Simulation summary

DD-RSH-CAM predicts that Fᵢ in WOF₄ (space group I4) has an ε(1-/0) − E_v of 5.43 eV and an E_c − ε(1-/0) of 3.61 eV.

DD-RSH-CAM predicts that C(As) in MgZnSn₂As₄ (space group I4̄) has an ε(1-/0) − E_v of 0.02 eV and an E_c − ε(1-/0) of 1.09 eV.